Calculated properties

Compound & Symmetry & System & Method & Remark & Result \\
\hline
Zn$_{0.933}$Ru$_{0.067}$Se & F$\bar{4}$3m & random alloy & DFT (r2SCAN) & - & density 5.38 g/cm³ \\
trigonal Cr$_{2}$CoGa & P3m1 & - & DFT (r2SCAN) & - & density 7.65 g/cm³; cohesive energy 3.69 eV/atom; states at Fermi level 0.422 per eV per atom \\
rhombohedral Ba$_{3}$La$_{2}$Ge$_{2}$Se$_{4}$ & R$\bar{3}$m & - & DFT (PBEsol) & - & density 5.79 g/cm³; energy above competing phases 20 meV/atom; states at Fermi level 0.31 per eV per atom \\
amorphous As37Sb22Te41 & - & - & r²SCAN+rVV10 & a learned potential made the glass & density 5.558 g/cm³; Young's modulus 21.945 GPa; mean coordination 2.697; mean bond length 2.714 Å; formation energy 0.067 eV/atom \\
cubic RuAu$_{7}$ & Fm$\bar{3}$m & - & DFT (r2SCAN) & - & density 18.04 g/cm³; mean distance to the nearest neighbour 2.888 Å; lattice constant a 8.168 Å; mean distance from the Au site to its 12 nearest neighbours 2.888 Å \\
monoclinic Sr$_{5}$LaAlHf$_{3}$Ge$_{2}$O$_{18}$ & P2$_{1}$/m & - & DFT (r2SCAN) & - & density 7.09 g/cm³; energy above competing phases 19 meV/atom; cohesive energy 6.40 eV/atom \\
tetragonal BaLa$_{2}$NiO$_{5}$ & P$\bar{4}$2$_{1}$m & - & r²SCAN+U+rVV10 & - & density 6.75 g/cm³ \\
monoclinic MgScAlO$_{4}$ & P2$_{1}$/m & - & r²SCAN+rVV10 & - & density 3.54 g/cm³; energy above competing phases 36 meV/atom; cohesive energy 6.47 eV/atom \\
triclinic Zr$_{8}$Nb$_{7}$PdC$_{16}$ & P$\bar{1}$ & - & DFT (r2SCAN) & - & density 7.21 g/cm³; energy above competing phases 124 meV/atom; cohesive energy 7.46 eV/atom; states at Fermi level 0.37 per eV per atom \\
HfZrMn4 & F-43m & +1% uniaxial strain along [110] & DFT (PBEsol) & - & density 9.849 g/cm³; mean distance to the nearest neighbour 2.573 Å; shortest distance from Zr to its first shell of neighbours 2.849 Å; longest distance from Zr to its first shell of neighbours 3.002 Å; mean transverse strain -0.367 % \\
K3TlNbO3F3 & P4mm & - & r²SCAN+rVV10 & - & density 4.62 g/cm³; energy above competing phases 21 meV/atom; cohesive energy 4.79 eV/atom \\
trigonal V$_{3}$Fe$_{3}$Sn$_{4}$ & P3m1 & - & DFT (r2SCAN) & - & density 7.43 g/cm³; energy above competing phases 65 meV/atom; cohesive energy 4.14 eV/atom; states at Fermi level 0.47 per eV per atom \\